Computed values

| crystal | symmetry | system | method | average electron effective mass [m_e] | experimental value |
|---|---|---|---|---|---|
| BeCdHgTe3 | P3m1 | - | WC | 0.05 | - |
| F3In | Cmcm | - | DFT-r2SCAN | 0.53 | - |
| ordered SnSe0.5Te0.5 | - | ultrathin sheet, biaxially strained in plane by +1% | DFT-PBEsol | 0.10 | - |
| O2Ti | I4_1/a | at the lattice parameters of NbO2 | WC | 1.24 | unstrained O2Ti (anatase, I41/amd): electron mass = 1 m_e (approximate) |
| Ba2RbS5U | Immm | - | r2SCAN+rVV10 | 4.60 | - |
| SrZrN2 | P4/nmm | - | DFT-r2SCAN | 0.37 | - |
| C16H6F4N4 | P21/c | - | r2SCAN+rVV10 | 7.60 | - |
| Pt3Rb2S4 | Fmmm | - | r2SCAN+rVV10 | 0.92 | - |